{"formula": "GaSr₃P₃", "sg": "Cmce, no. 64", "xc": "r²SCAN+rVV10", "ratio of bulk to shear moduli (K/G)": 1.79, "compressional wave velocity [km s⁻¹]": 4.93, "transverse sound velocity [km s⁻¹]": 2.79, "average acoustic velocity [km s⁻¹]": 3.11, "θD [K]": 310, "κL,min [W/mK]": 0.66}
{"formula": "Mg3ZrAg2", "sg": "P4/mmm", "xc": "DFT-r2SCAN", "remark": "metallic, and in good metals electrons carry most of the heat", "ratio of bulk to shear moduli (K/G)": 1.89, "compressional wave velocity [km s⁻¹]": 4.71, "transverse sound velocity [km s⁻¹]": 2.62, "average acoustic velocity [km s⁻¹]": 2.92, "θD [K]": 323, "κL,min [W/mK]": 0.76}
{"formula": "Cs4Fe2O5", "sg": "C2/c", "xc": "r²SCAN+U", "ratio of bulk to shear moduli (K/G)": 2.59, "compressional wave velocity [km s⁻¹]": 3.33, "transverse sound velocity [km s⁻¹]": 1.68, "average acoustic velocity [km s⁻¹]": 1.89, "θD [K]": 199, "κL,min [W/mK]": 0.47}
{"formula": "CuMnY₂C", "sg": "P4/mmm, no. 123", "xc": "DFT-r2SCAN", "remark": "metallic, and in good metals electrons carry most of the heat", "ratio of bulk to shear moduli (K/G)": 1.53, "compressional wave velocity [km s⁻¹]": 5.62, "transverse sound velocity [km s⁻¹]": 3.32, "average acoustic velocity [km s⁻¹]": 3.68, "θD [K]": 413, "κL,min [W/mK]": 0.97}
{"formula": "SnAg₂CaS₄", "sg": "I4̄2m, no. 121", "xc": "r²SCAN+rVV10", "ratio of bulk to shear moduli (K/G)": 6.53, "compressional wave velocity [km s⁻¹]": 3.77, "transverse sound velocity [km s⁻¹]": 1.35, "average acoustic velocity [km s⁻¹]": 1.53, "θD [K]": 155, "κL,min [W/mK]": 0.42}
{"formula": "Gd₂GeO₅", "sg": "P2₁/c, no. 14", "xc": "DFT-r2SCAN", "ratio of bulk to shear moduli (K/G)": 2.38, "compressional wave velocity [km s⁻¹]": 4.99, "transverse sound velocity [km s⁻¹]": 2.59, "average acoustic velocity [km s⁻¹]": 2.90, "θD [K]": 361, "κL,min [W/mK]": 0.99}
{"formula": "MnCr₃", "sg": "P4/mmm, no. 123", "xc": "DFT-r2SCAN", "remark": "metallic, and in good metals electrons carry most of the heat", "ratio of bulk to shear moduli (K/G)": 0.64, "compressional wave velocity [km s⁻¹]": 5.40, "transverse sound velocity [km s⁻¹]": 3.85, "average acoustic velocity [km s⁻¹]": 4.17, "θD [K]": 521, "κL,min [W/mK]": 1.3}
{"formula": "MgHgS2", "sg": "Cm", "xc": "DFT-r2SCAN", "ratio of bulk to shear moduli (K/G)": 3.42, "compressional wave velocity [km s⁻¹]": 4.06, "transverse sound velocity [km s⁻¹]": 1.86, "average acoustic velocity [km s⁻¹]": 2.10, "θD [K]": 216, "κL,min [W/mK]": 0.52}
{"formula": "MgTi₂O₁₀P₂", "sg": "P2₁/c, no. 14", "xc": "DFT-r2SCAN", "ratio of bulk to shear moduli (K/G)": 1.82, "compressional wave velocity [km s⁻¹]": 7.74, "transverse sound velocity [km s⁻¹]": 4.36, "average acoustic velocity [km s⁻¹]": 4.85, "θD [K]": 639, "κL,min [W/mK]": 1.8}
{"formula": "V5Fe4P4", "sg": "I4/m", "xc": "DFT-r2SCAN", "remark": "metallic, and in good metals electrons carry most of the heat", "ratio of bulk to shear moduli (K/G)": 1.89, "compressional wave velocity [km s⁻¹]": 7.22, "transverse sound velocity [km s⁻¹]": 4.02, "average acoustic velocity [km s⁻¹]": 4.48, "θD [K]": 579, "κL,min [W/mK]": 1.6}
{"formula": "ReSm₂O₅", "sg": "P4/n, no. 85", "xc": "DFT-r2SCAN", "ratio of bulk to shear moduli (K/G)": 2.16, "compressional wave velocity [km s⁻¹]": 5.20, "transverse sound velocity [km s⁻¹]": 2.78, "average acoustic velocity [km s⁻¹]": 3.11, "θD [K]": 390, "κL,min [W/mK]": 1.1}
{"formula": "CoNi2Al4", "sg": "R-3m", "xc": "DFT-r2SCAN", "remark": "metallic, and in good metals electrons carry most of the heat", "ratio of bulk to shear moduli (K/G)": 1.42, "compressional wave velocity [km s⁻¹]": 7.59, "transverse sound velocity [km s⁻¹]": 4.57, "average acoustic velocity [km s⁻¹]": 5.06, "θD [K]": 643, "κL,min [W/mK]": 1.7}